First-principles data

| compound | symmetry | theory | mean distance from I to its 3 nearest neighbours [Å] | mean distance from Br to its 3 nearest neighbours [Å] |
|---|---|---|---|---|
| La₂Pt₂IBr | C2/m | r²SCAN+D3(BJ) | 3.326 | 3.119 |